Calculated properties

1. AgCo2FeNi4 (Pmm2, No. 25): vdW-DF2 (remark: another spin order may be lower) magnetic moment per formula unit 8.08 μB
2. CaHg2Cd (Fm-3m): r2SCAN+rVV10 magnetic moment 0.00 μB/formula unit
3. NiPt7 (Fm-3m, No. 225): HSE06 hybrid DFT (remark: doubtful; other calculations of this phase find no net moment) net moment 4.22 μB/formula unit
4. RePO5 (C2/c): r2SCAN meta-GGA total magnetic moment 0.00 μB/formula unit
5. Bi4MgO28P8 (P1, No. 1): r2SCAN meta-GGA net magnetic moment per formula unit 1.20 μB
6. HNaO (P2_13, No. 198): r2SCAN+rVV10 magnetic moment 0.00 μB/formula unit
7. Br5Cd2Li5Mg2Te5Zn (Pmm2, No. 25): r2SCAN meta-GGA total spin moment 0.00 μB per formula unit
8. Ge2Si13Ti33 (I422, No. 97): r2SCAN meta-GGA total spin moment 0.00 μB per formula unit